Calculated properties

At the HSE06 level, ScTaO4 [P21/c] shows a formation energy of -3.32 eV/atom.
At the optPBE-vdW level, KVOBr3Cl [P1] (+1.5% biaxial strain in the (001) plane) shows a V/N of 27.4 A^3/atom.
According to r²SCAN+U and HSE06, Cs4CaNi3F12 [R-3m] has an ion-clamped dielectric constant of 2.34, a vibrational part of the static dielectric constant of 4.07, a real part of the refractive index of 1.53, a birefringence Δn of 0.011, an optical reflectivity at photon energies below Eg of 0.044 and an αe of 24.7 Å³ per formula unit.
According to r2SCAN, Ca3H5Cl [Cmcm] has an electron effective mass m* of 1.10 m_0.
According to r²SCAN + spin-orbit coupling, p-type conduction in ordered Mg0.2Zn0.8Te [P3m1] has an absolute Seebeck coefficient S(T = 900 K) at doping level N = 1e+18 cm⁻³ of 593 μV K⁻¹, an absolute Seebeck coefficient S(T = 900 K) at doping level N = 1e+19 cm⁻³ of 397 μV K⁻¹, an absolute Seebeck coefficient S(T = 900 K) at doping level N = 1e+20 cm⁻³ of 218 μV K⁻¹ and an absolute Seebeck coefficient S(T = 900 K) at doping level N = 1e+21 cm⁻³ of 82 μV K⁻¹.
At the r2SCAN level, Sr2AuO3 [Immm] shows a colour parameter L* of 56, a color coordinate a* of 13, a CIELAB b* of 8 and a metric chroma C*ab of 15.
According to r2SCAN, a (1 1 0)-oriented surface of Ba4Mg3Ag [P4/mmm] (11.9 Å film) has a work function Φ of 2.42 eV.
According to r2SCAN, CrMn2B4 [Immm] has a volume magnetization μ0M of 0.72 T and a spin polarization at the Fermi level of -42 %.